Ti3W2 (space group R-3m) was studied in EAM (force field), where its conventional cell volume (hexagonal axes, 15 atoms) equals 254.6 Å³.

Within r²SCAN, Ca₅Ir₃N₈Sr₂ (space group P4mm, no. 99) is found to have a conventional cell volume of 297.9 Å³, a number of atoms in the cell of 18 and a volume per atom of 16.55 Å³.